According to PBEsol+DMFT, BaNiC2O6 (R-3m) (remark: not the ground state) has a largest long-lived d-shell local moment in the paramagnetic state of 1.869 μB and a largest instantaneous d-shell moment m_inst of 1.903 μB.
According to PBEsol+DMFT, GeRu2Sn (P4/mmm) has a largest long-lived d-shell local moment in the paramagnetic state of 0.000 μB and a largest instantaneous d-shell moment m_inst of 1.441 μB.
At the PBEsol+DMFT level, a substitutional magnesium impurity at the manganese site in CoFe2Mn2 (I4/mmm) (sublattice concentration 1/10) shows a largest long-lived d-shell local moment in the paramagnetic state of 1.915 μB and a largest instantaneous d-shell moment m_inst of 2.526 μB.
According to PBEsol+DMFT, a substitutional nickel impurity at the copper site in AsCu3S4 (P-43m) (sublattice concentration 1/12) has a largest long-lived d-shell local moment in the paramagnetic state of 0.604 μB and a largest instantaneous d-shell moment m_inst of 1.067 μB.
At the PBEsol+DMFT level, AuMo (Pmmn) shows a largest long-lived d-shell local moment in the paramagnetic state of 0.121 μB, a largest instantaneous d-shell moment m_inst of 1.771 μB and a QP mass enhancement of 1.117.
According to PBEsol+DMFT, the (100) surface of Sc2Pd2Sn (P4/mbm) (7.5 Å film) has a largest long-lived d-shell local moment in the paramagnetic state of 0.016 μB, a largest instantaneous d-shell moment m_inst of 0.762 μB and a QP mass enhancement of 1.004.
According to PBEsol+DMFT, Mn4N3Zn (P6_3/mmc) has a largest long-lived d-shell local moment in the paramagnetic state of 2.762 μB and a largest instantaneous d-shell moment m_inst of 3.130 μB.
At the PBEsol+DMFT level, IrNi (I4_1/amd) shows a largest long-lived d-shell local moment in the paramagnetic state of 0.111 μB, a largest instantaneous d-shell moment m_inst of 1.055 μB and a QP mass enhancement of 1.281.
According to PBEsol+DMFT, Hf2Se4Te2V (P3m1) has a largest long-lived d-shell local moment in the paramagnetic state of 1.484 μB, a largest instantaneous d-shell moment m_inst of 2.251 μB and a QP mass enhancement of 2.544.
According to PBEsol+DMFT, IrMoPt8 (P4/m) has a largest long-lived d-shell local moment in the paramagnetic state of 0.078 μB, a largest instantaneous d-shell moment m_inst of 1.788 μB and a QP mass enhancement of 1.012.
At the PBEsol+DMFT level, B2 AlCo (Pm-3m) shows a largest long-lived d-shell local moment in the paramagnetic state of 0.141 μB, a largest instantaneous d-shell moment m_inst of 1.314 μB and a QP mass enhancement of 1.388.
According to PBEsol+DMFT, MnO2 (I4/m) (remark: not the ground state) has a largest long-lived d-shell local moment in the paramagnetic state of 2.910 μB and a largest instantaneous d-shell moment m_inst of 3.115 μB.
According to PBEsol+DMFT, NaCoCl3 (Cmc21) has a largest long-lived d-shell local moment in the paramagnetic state of 2.869 μB and a largest instantaneous d-shell moment m_inst of 2.892 μB.
At the PBEsol+DMFT level, Al3MgRh4 (Cmmm) shows a largest long-lived d-shell local moment in the paramagnetic state of 0.000 μB, a largest instantaneous d-shell moment m_inst of 1.088 μB and a QP mass enhancement of 1.076.
According to PBEsol+DMFT, CrCuGa2Rh4 (P4/mmm) has a largest long-lived d-shell local moment in the paramagnetic state of 3.003 μB and a largest instantaneous d-shell moment m_inst of 3.327 μB.
According to PBEsol+DMFT, wolframite-type NiO4W (under biaxial strain of -1% in the (010) plane) has a largest long-lived d-shell local moment in the paramagnetic state of 1.829 μB and a largest instantaneous d-shell moment m_inst of 1.881 μB.
According to PBEsol+DMFT, CdI2-type Te2V (ε = +1% along [0001], all other strain components zero) has a largest long-lived d-shell local moment in the paramagnetic state of 0.953 μB, a largest instantaneous d-shell moment m_inst of 2.124 μB and a QP mass enhancement of 1.908.
According to PBEsol+DMFT, Ni5PdTe8 (F-43m) has a largest long-lived d-shell local moment in the paramagnetic state of 0.091 μB, a largest instantaneous d-shell moment m_inst of 1.016 μB and a QP mass enhancement of 1.207.
At the PBEsol+DMFT level, an isolated sheet of As2F12Mn (P-1) (1-layer slab) shows a largest long-lived d-shell local moment in the paramagnetic state of 4.917 μB and a largest instantaneous d-shell moment m_inst of 4.925 μB.
At the PBEsol+DMFT level, D022 Pt3V (I4/mmm) (+3% (100) biaxial strain, out-of-plane dimension fixed) shows a largest long-lived d-shell local moment in the paramagnetic state of 0.791 μB, a largest instantaneous d-shell moment m_inst of 2.039 μB and a QP mass enhancement of 1.502.
According to PBEsol+DMFT, AsC2Mn4Ni (P-6m2) (under biaxial strain of -0.8% in the (11-20) plane) has a largest long-lived d-shell local moment in the paramagnetic state of 1.867 μB and a largest instantaneous d-shell moment m_inst of 2.546 μB.
According to PBEsol+DMFT, a substitutional hafnium impurity at the tantalum site in Fe4ScTa (F-43m) (sublattice concentration 1/4) has a largest long-lived d-shell local moment in the paramagnetic state of 0.942 μB and a largest instantaneous d-shell moment m_inst of 2.026 μB.
According to PBEsol+DMFT, Co2NbSb2Sc (Pmn2_1) has a largest long-lived d-shell local moment in the paramagnetic state of 0.028 μB and a largest instantaneous d-shell moment m_inst of 1.720 μB.
According to PBEsol+DMFT, GaMo2Ni (F-43m) (constrained to the Fe2NiGa lattice) has a largest long-lived d-shell local moment in the paramagnetic state of 0.136 μB, a largest instantaneous d-shell moment m_inst of 1.687 μB and a QP mass enhancement of 1.221.